Cu₄IrTi in F4̄3m; r2SCAN meta-GGA; near-Fermi-level density of states (DOS, window half-width ≈ 0.2 eV) 0.772 states/eV per atom
Y2PtSi in P21/m, (001) surface, 7.3 Å film; r2SCAN+SOC (remark: doubtful); near-Fermi-level density of states (DOS, window half-width ≈ 0.2 eV) 0.287 states/eV per atom
AgLi in Fd3̄m; HSE06 hybrid DFT; near-Fermi-level density of states (DOS, window half-width ≈ 0.2 eV) 0.305 states/eV per atom
L12 AlPt₃, -3.6% biaxial strain in the (001) plane; MS2; near-Fermi-level density of states (DOS, window half-width ≈ 0.2 eV) 0.633 states/eV per atom; average electron speed at the Fermi level 3.876 10⁵ m/s
Ru₃V in I4/mmm, on the lattice of VNi3; r2SCAN meta-GGA; near-Fermi-level density of states (DOS, window half-width ≈ 0.2 eV) 0.741 states/eV per atom; average electron speed at the Fermi level 6.126 10⁵ m/s
CGe₂Sn₃ in I4̄m2; HSE12s; near-Fermi-level density of states (DOS, window half-width ≈ 0.2 eV) 0.053 states/eV per atom
Al₄CoIr₂ in C2/m; optPBE-vdW; near-Fermi-level density of states (DOS, window half-width ≈ 0.2 eV) 0.618 states/eV per atom
RuAg2CuO4 in P2/m; DFT (PBEsol); near-Fermi-level density of states (DOS, window half-width ≈ 0.2 eV) 0.374 states/eV per atom; spin polarization near EF -11.86 %; max. atomic spin moment ms 1.145 μB